Computed values

Q: What does r²SCAN give for Hf2Ru3Al (No. 123)?
A: The plasma frequency is 4.92 eV, the rms electron group velocity at E_F is 6.45 ×10⁵ m/s, the bulk resistivity × electron mean free path is 14.2 ×10⁻¹⁶ Ω m², the minimum plasma frequency is 4.74 eV, the maximum plasma energy ħω_p is 5.00 eV and the electrical resistivity times electron mean free path (ρ·λ) for transport along the best axis is 13.8 ×10⁻¹⁶ Ω m².

Q: What does r²SCAN give for Mg4Sc3Si8O24 (No. 3)?
A: The plasma frequency is 0.53 eV, the rms electron group velocity at E_F is 0.67 ×10⁵ m/s, the bulk resistivity × electron mean free path is 199 ×10⁻¹⁶ Ω m², the minimum plasma frequency is 0.18 eV, the maximum plasma energy ħω_p is 0.87 eV and the electrical resistivity times electron mean free path (ρ·λ) for transport along the best axis is 89.1 ×10⁻¹⁶ Ω m².

Q: What does r²SCAN give for Pd3AuIn (No. 63)?
A: The plasma frequency is 5.48 eV, the rms electron group velocity at E_F is 6.94 ×10⁵ m/s, the bulk resistivity × electron mean free path is 11.8 ×10⁻¹⁶ Ω m², the minimum plasma frequency is 5.33 eV, the maximum plasma energy ħω_p is 5.72 eV and the electrical resistivity times electron mean free path (ρ·λ) for transport along the best axis is 10.5 ×10⁻¹⁶ Ω m².

Q: What does r²SCAN give for ScMgGa2 (P4/mmm)?
A: The plasma frequency is 5.51 eV, the rms electron group velocity at E_F is 8.72 ×10⁵ m/s, the bulk resistivity × electron mean free path is 14.7 ×10⁻¹⁶ Ω m², the minimum plasma frequency is 5.46 eV, the maximum plasma energy ħω_p is 5.61 eV and the electrical resistivity times electron mean free path (ρ·λ) for transport along the best axis is 13.6 ×10⁻¹⁶ Ω m².

Q: What does r²SCAN+U give for CuPtCrO6 (No. 15)?
A: The plasma frequency is 1.46 eV, the rms electron group velocity at E_F is 1.37 ×10⁵ m/s, the bulk resistivity × electron mean free path is 34.8 ×10⁻¹⁶ Ω m², the minimum plasma frequency is 1.20 eV, the maximum plasma energy ħω_p is 1.83 eV and the electrical resistivity times electron mean free path (ρ·λ) for transport along the best axis is 23.5 ×10⁻¹⁶ Ω m².

Task: estimate the r²SCAN result for Zr3SnB (No. 63).
Answer: plasma frequency 3.78 eV, rms electron group velocity at E_F 4.56 ×10⁵ m/s, bulk resistivity × electron mean free path 16.1 ×10⁻¹⁶ Ω m², minimum plasma frequency 2.71 eV, maximum plasma energy ħω_p 5.30 eV and electrical resistivity times electron mean free path (ρ·λ) for transport along the best axis 8.42 ×10⁻¹⁶ Ω m²

Q: What does r²SCAN give for Ba2SrIn (No. 99)?
A: The plasma frequency is 2.29 eV, the rms electron group velocity at E_F is 5.34 ×10⁵ m/s, the bulk resistivity × electron mean free path is 52.3 ×10⁻¹⁶ Ω m², the minimum plasma frequency is 0.27 eV, the maximum plasma energy ħω_p is 2.80 eV and the electrical resistivity times electron mean free path (ρ·λ) for transport along the best axis is 35.0 ×10⁻¹⁶ Ω m².

Q: What does r²SCAN give for ZrCo2GaAl4 (No. 139)?
A: The plasma frequency is 3.21 eV, the rms electron group velocity at E_F is 3.98 ×10⁵ m/s, the bulk resistivity × electron mean free path is 20.1 ×10⁻¹⁶ Ω m², the minimum plasma frequency is 1.97 eV, the maximum plasma energy ħω_p is 3.67 eV and the electrical resistivity times electron mean free path (ρ·λ) for transport along the best axis is 15.5 ×10⁻¹⁶ Ω m².

Q: What does r²SCAN give for SrRhAg (Imma)?
A: The plasma frequency is 3.25 eV, the rms electron group velocity at E_F is 3.36 ×10⁵ m/s, the bulk resistivity × electron mean free path is 17.5 ×10⁻¹⁶ Ω m², the minimum plasma frequency is 2.71 eV, the maximum plasma energy ħω_p is 3.95 eV and the electrical resistivity times electron mean free path (ρ·λ) for transport along the best axis is 13.4 ×10⁻¹⁶ Ω m².

Q: What does r²SCAN give for Zr2Nb (C2/m)?
A: The plasma frequency is 4.00 eV, the rms electron group velocity at E_F is 3.22 ×10⁵ m/s, the bulk resistivity × electron mean free path is 10.9 ×10⁻¹⁶ Ω m², the minimum plasma frequency is 3.59 eV, the maximum plasma energy ħω_p is 4.40 eV and the electrical resistivity times electron mean free path (ρ·λ) for transport along the best axis is 9.09 ×10⁻¹⁶ Ω m².

Task: estimate the r²SCAN result for Y2SnSi2 (No. 127).
Answer: plasma frequency 3.46 eV, rms electron group velocity at E_F 4.86 ×10⁵ m/s, bulk resistivity × electron mean free path 22.2 ×10⁻¹⁶ Ω m², minimum plasma frequency 3.12 eV, maximum plasma energy ħω_p 3.62 eV and electrical resistivity times electron mean free path (ρ·λ) for transport along the best axis 22.2 ×10⁻¹⁶ Ω m²

Task: estimate the r²SCAN result for Ca2In9Sn (No. 123).
Answer: plasma frequency 5.59 eV, rms electron group velocity at E_F 8.67 ×10⁵ m/s, bulk resistivity × electron mean free path 14.5 ×10⁻¹⁶ Ω m², minimum plasma frequency 4.89 eV, maximum plasma energy ħω_p 5.91 eV and electrical resistivity times electron mean free path (ρ·λ) for transport along the best axis 13.2 ×10⁻¹⁶ Ω m²

Q: What does r²SCAN give for Ca3Rh7Ga2 (No. 166)?
A: The plasma frequency is 2.69 eV, the rms electron group velocity at E_F is 3.59 ×10⁵ m/s, the bulk resistivity × electron mean free path is 26.7 ×10⁻¹⁶ Ω m², the minimum plasma frequency is 1.90 eV, the maximum plasma energy ħω_p is 3.01 eV and the electrical resistivity times electron mean free path (ρ·λ) for transport along the best axis is 22.0 ×10⁻¹⁶ Ω m².

Task: estimate the r²SCAN result for Nb14RhGa (No. 65).
Answer: plasma frequency 4.52 eV, rms electron group velocity at E_F 3.95 ×10⁵ m/s, bulk resistivity × electron mean free path 10.3 ×10⁻¹⁶ Ω m², minimum plasma frequency 3.69 eV, maximum plasma energy ħω_p 5.58 eV and electrical resistivity times electron mean free path (ρ·λ) for transport along the best axis 6.90 ×10⁻¹⁶ Ω m²

Q: What does r²SCAN give for Ta4WMn (No. 123)?
A: The plasma frequency is 5.91 eV, the rms electron group velocity at E_F is 5.75 ×10⁵ m/s, the bulk resistivity × electron mean free path is 8.78 ×10⁻¹⁶ Ω m², the minimum plasma frequency is 4.35 eV, the maximum plasma energy ħω_p is 6.55 eV and the electrical resistivity times electron mean free path (ρ·λ) for transport along the best axis is 7.03 ×10⁻¹⁶ Ω m².

Q: What does r²SCAN give for Ca2IrSi2 (No. 12)?
A: The plasma frequency is 2.93 eV, the rms electron group velocity at E_F is 4.39 ×10⁵ m/s, the bulk resistivity × electron mean free path is 26.5 ×10⁻¹⁶ Ω m², the minimum plasma frequency is 1.95 eV, the maximum plasma energy ħω_p is 3.97 eV and the electrical resistivity times electron mean free path (ρ·λ) for transport along the best axis is 15.0 ×10⁻¹⁶ Ω m².

Task: estimate the r²SCAN result for Nb5Ge (Cmmm).
Answer: plasma frequency 3.69 eV, rms electron group velocity at E_F 3.62 ×10⁵ m/s, bulk resistivity × electron mean free path 14.0 ×10⁻¹⁶ Ω m², minimum plasma frequency 3.18 eV, maximum plasma energy ħω_p 4.38 eV and electrical resistivity times electron mean free path (ρ·λ) for transport along the best axis 10.6 ×10⁻¹⁶ Ω m²

Q: What does r²SCAN give for Zn2Ga2Bi (No. 139)?
A: The plasma frequency is 8.13 eV, the rms electron group velocity at E_F is 12.1 ×10⁵ m/s, the bulk resistivity × electron mean free path is 9.69 ×10⁻¹⁶ Ω m², the minimum plasma frequency is 5.76 eV, the maximum plasma energy ħω_p is 9.08 eV and the electrical resistivity times electron mean free path (ρ·λ) for transport along the best axis is 7.97 ×10⁻¹⁶ Ω m².

Q: What does r²SCAN give for AgMnSnSe4 (Imma)?
A: The plasma frequency is 1.61 eV, the rms electron group velocity at E_F is 2.69 ×10⁵ m/s, the bulk resistivity × electron mean free path is 56.6 ×10⁻¹⁶ Ω m², the minimum plasma frequency is 1.46 eV, the maximum plasma energy ħω_p is 1.73 eV and the electrical resistivity times electron mean free path (ρ·λ) for transport along the best axis is 46.0 ×10⁻¹⁶ Ω m².

Task: estimate the r²SCAN result for ScIr2 (P63/mmc).
Answer: plasma frequency 2.10 eV, rms electron group velocity at E_F 2.88 ×10⁵ m/s, bulk resistivity × electron mean free path 35.9 ×10⁻¹⁶ Ω m², minimum plasma frequency 1.57 eV, maximum plasma energy ħω_p 2.88 eV and electrical resistivity times electron mean free path (ρ·λ) for transport along the best axis 22.0 ×10⁻¹⁶ Ω m²

Task: estimate the r²SCAN result for FeRh4Cu (No. 123).
Answer: plasma frequency 4.13 eV, rms electron group velocity at E_F 2.55 ×10⁵ m/s, bulk resistivity × electron mean free path 8.22 ×10⁻¹⁶ Ω m², minimum plasma frequency 3.31 eV, maximum plasma energy ħω_p 4.49 eV and electrical resistivity times electron mean free path (ρ·λ) for transport along the best axis 7.36 ×10⁻¹⁶ Ω m²

Q: What does r²SCAN give for Y2Au2In3 (No. 12)?
A: The plasma frequency is 3.96 eV, the rms electron group velocity at E_F is 5.81 ×10⁵ m/s, the bulk resistivity × electron mean free path is 19.6 ×10⁻¹⁶ Ω m², the minimum plasma frequency is 3.30 eV, the maximum plasma energy ħω_p is 4.37 eV and the electrical resistivity times electron mean free path (ρ·λ) for transport along the best axis is 16.7 ×10⁻¹⁶ Ω m².

Task: estimate the r²SCAN result for LaRu3B2 (No. 191).
Answer: plasma frequency 4.52 eV, rms electron group velocity at E_F 4.13 ×10⁵ m/s, bulk resistivity × electron mean free path 10.7 ×10⁻¹⁶ Ω m², minimum plasma frequency 4.18 eV, maximum plasma energy ħω_p 5.12 eV and electrical resistivity times electron mean free path (ρ·λ) for transport along the best axis 8.87 ×10⁻¹⁶ Ω m²

Task: estimate the r²SCAN result for ScIrGa5 (P4/mmm).
Answer: plasma frequency 4.99 eV, rms electron group velocity at E_F 7.31 ×10⁵ m/s, bulk resistivity × electron mean free path 15.3 ×10⁻¹⁶ Ω m², minimum plasma frequency 4.21 eV, maximum plasma energy ħω_p 5.34 eV and electrical resistivity times electron mean free path (ρ·λ) for transport along the best axis 13.5 ×10⁻¹⁶ Ω m²